First-principles data

When negative charge carriers (e⁻) in zinc succinate (ZnH₄C₄O₄) (C2/c) is calculated with HSE06 + spin-orbit coupling, the thermoelectric power (TEP) at 900 K with doping of 1e+18 per cubic centimetre is -828 uV/K, the thermoelectric power (TEP) at 900 K with doping of 1e+19 per cubic centimetre is -630 uV/K, the thermoelectric power (TEP) at 900 K with doping of 1e+20 per cubic centimetre is -432 uV/K and the thermoelectric power (TEP) at 900 K with doping of 1e+21 per cubic centimetre is -233 uV/K. When negative charge carriers (e⁻) in InSbSe (Cm) is calculated with r2SCAN + spin-orbit coupling, the thermoelectric power (TEP) at 900 K with doping of 1e+18 per cubic centimetre is -531 uV/K, the thermoelectric power (TEP) at 900 K with doping of 1e+19 per cubic centimetre is -340 uV/K, the thermoelectric power (TEP) at 900 K with doping of 1e+20 per cubic centimetre is -194 uV/K and the thermoelectric power (TEP) at 900 K with doping of 1e+21 per cubic centimetre is -107 uV/K. When negative charge carriers (e⁻) in cubic lutetium pyrogermanate is calculated with HSE06 + spin-orbit coupling, the thermoelectric power (TEP) at 900 K with doping of 1e+18 per cubic centimetre is -493 uV/K, the thermoelectric power (TEP) at 900 K with doping of 1e+19 per cubic centimetre is -298 uV/K and the thermoelectric power (TEP) at 900 K with doping of 1e+20 per cubic centimetre is -125 uV/K. We ran HSE06 + spin-orbit coupling on negative charge carriers (e⁻) in CuHg₂AlTe₄ (Pmn2₁) and found that its thermoelectric power (TEP) at 900 K with doping of 1e+18 per cubic centimetre is -342 uV/K, its thermoelectric power (TEP) at 900 K with doping of 1e+19 per cubic centimetre is -177 uV/K and its thermoelectric power (TEP) at 900 K with doping of 1e+20 per cubic centimetre is -123 uV/K. We ran HSE06 + spin-orbit coupling on hole carriers in Zn₃InAlSe₆ (R3) and found that its thermoelectric power (TEP) at 900 K with doping of 1e+18 per cubic centimetre is 663 uV/K, its thermoelectric power (TEP) at 900 K with doping of 1e+19 per cubic centimetre is 466 uV/K, its thermoelectric power (TEP) at 900 K with doping of 1e+20 per cubic centimetre is 275 uV/K and its thermoelectric power (TEP) at 900 K with doping of 1e+21 per cubic centimetre is 120 uV/K. When hole carriers in CdZn₄Te₄S (Imm2) is calculated with HSE06 + spin-orbit coupling, the thermoelectric power (TEP) at 900 K with doping of 1e+18 per cubic centimetre is 592 uV/K, the thermoelectric power (TEP) at 900 K with doping of 1e+19 per cubic centimetre is 395 uV/K, the thermoelectric power (TEP) at 900 K with doping of 1e+20 per cubic centimetre is 211 uV/K and the thermoelectric power (TEP) at 900 K with doping of 1e+21 per cubic centimetre is 82 uV/K. We ran r2SCAN + spin-orbit coupling on negative charge carriers (e⁻) in K₃BaCu₇S₆ (C2/m) (remark: The undoped crystal's own electrons and holes change the coefficient by 10 μV/K or more up to 10¹⁹ per cm³ at 600 K and up to 10²⁰ at 900 K, and the second set's often at heavier doping and lower temperature too. Those values hang on the gap, and on giving electrons and holes the same relaxation time. r2SCAN usually makes a gap too narrow. HSE06 gives these bands a gap of 1.12 eV) and found that its thermoelectric power (TEP) at 900 K with doping of 1e+18 per cubic centimetre is -111 uV/K, its thermoelectric power (TEP) at 900 K with doping of 1e+19 per cubic centimetre is -145 uV/K, its thermoelectric power (TEP) at 900 K with doping of 1e+20 per cubic centimetre is -174 uV/K and its thermoelectric power (TEP) at 900 K with doping of 1e+21 per cubic centimetre is -42 uV/K. When holes in LuScO3 (Pnma) is calculated with r2SCAN + spin-orbit coupling, the thermoelectric power (TEP) at 900 K with doping of 1e+18 per cubic centimetre is 861 uV/K, the thermoelectric power (TEP) at 900 K with doping of 1e+19 per cubic centimetre is 663 uV/K, the thermoelectric power (TEP) at 900 K with doping of 1e+20 per cubic centimetre is 464 uV/K and the thermoelectric power (TEP) at 900 K with doping of 1e+21 per cubic centimetre is 267 uV/K. When hole carriers in thallium hexachlorostannate (Tl₂SnCl₆) (Fm3̄m) is calculated with r2SCAN + spin-orbit coupling, the thermoelectric power (TEP) at 900 K with doping of 1e+18 per cubic centimetre is 840 uV/K, the thermoelectric power (TEP) at 900 K with doping of 1e+19 per cubic centimetre is 641 uV/K, the thermoelectric power (TEP) at 900 K with doping of 1e+20 per cubic centimetre is 443 uV/K and the thermoelectric power (TEP) at 900 K with doping of 1e+21 per cubic centimetre is 245 uV/K. We ran r2SCAN + spin-orbit coupling on hole carriers in ZnIn₂TeS₃ (P1) and found that its thermoelectric power (TEP) at 900 K with doping of 1e+18 per cubic centimetre is 682 uV/K, its thermoelectric power (TEP) at 900 K with doping of 1e+19 per cubic centimetre is 484 uV/K, its thermoelectric power (TEP) at 900 K with doping of 1e+20 per cubic centimetre is 293 uV/K and its thermoelectric power (TEP) at 900 K with doping of 1e+21 per cubic centimetre is 130 uV/K. We ran r2SCAN + spin-orbit coupling on electrons in KCd(CO3)F (P-6c2) and found that its thermoelectric power (TEP) at 900 K with doping of 1e+18 per cubic centimetre is -562 uV/K, its thermoelectric power (TEP) at 900 K with doping of 1e+19 per cubic centimetre is -364 uV/K and its thermoelectric power (TEP) at 900 K with doping of 1e+20 per cubic centimetre is -178 uV/K. When hole carriers in YRhTeO₆ (P3̄1c) is calculated with r2SCAN + spin-orbit coupling (remark: The holes are so heavy that they may hop rather than move in bands, which the calculation assumes), the thermoelectric power (TEP) at 900 K with doping of 1e+18 per cubic centimetre is 888 uV/K, the thermoelectric power (TEP) at 900 K with doping of 1e+19 per cubic centimetre is 690 uV/K, the thermoelectric power (TEP) at 900 K with doping of 1e+20 per cubic centimetre is 491 uV/K and the thermoelectric power (TEP) at 900 K with doping of 1e+21 per cubic centimetre is 292 uV/K. We ran r2SCAN + spin-orbit coupling on hole carriers in monoclinic germanium phosphide (remark: The undoped crystal's own electrons and holes change the coefficient by 10 μV/K or more up to 10¹⁹ per cm³ at 900 K, and the second set's often at heavier doping and lower temperature too. Those values hang on the gap, and on giving electrons and holes the same relaxation time. r2SCAN usually makes a gap too narrow. HSE06 gives these bands a gap of 1.10 eV) and found that its thermoelectric power (TEP) at 900 K with doping of 1e+18 per cubic centimetre is 180 uV/K, its thermoelectric power (TEP) at 900 K with doping of 1e+19 per cubic centimetre is 385 uV/K, its thermoelectric power (TEP) at 900 K with doping of 1e+20 per cubic centimetre is 210 uV/K and its thermoelectric power (TEP) at 900 K with doping of 1e+21 per cubic centimetre is 58 uV/K. When hole carriers in BaSrLaBiO₆ (P1̄) is calculated with r2SCAN + spin-orbit coupling, the thermoelectric power (TEP) at 900 K with doping of 1e+18 per cubic centimetre is 866 uV/K, the thermoelectric power (TEP) at 900 K with doping of 1e+19 per cubic centimetre is 668 uV/K, the thermoelectric power (TEP) at 900 K with doping of 1e+20 per cubic centimetre is 470 uV/K and the thermoelectric power (TEP) at 900 K with doping of 1e+21 per cubic centimetre is 276 uV/K. We ran r2SCAN + spin-orbit coupling on negative charge carriers (e⁻) in DyTiO₃Cl (C2/m) (remark: The electrons are so heavy that they may hop rather than move in bands, which the calculation assumes) and found that its thermoelectric power (TEP) at 900 K with doping of 1e+18 per cubic centimetre is -798 uV/K, its thermoelectric power (TEP) at 900 K with doping of 1e+19 per cubic centimetre is -600 uV/K, its thermoelectric power (TEP) at 900 K with doping of 1e+20 per cubic centimetre is -401 uV/K and its thermoelectric power (TEP) at 900 K with doping of 1e+21 per cubic centimetre is -199 uV/K. We ran r2SCAN + spin-orbit coupling on hole carriers in monazite-type bismuth phosphate and found that its thermoelectric power (TEP) at 900 K with doping of 1e+18 per cubic centimetre is 810 uV/K, its thermoelectric power (TEP) at 900 K with doping of 1e+19 per cubic centimetre is 612 uV/K, its thermoelectric power (TEP) at 900 K with doping of 1e+20 per cubic centimetre is 414 uV/K and its thermoelectric power (TEP) at 900 K with doping of 1e+21 per cubic centimetre is 222 uV/K.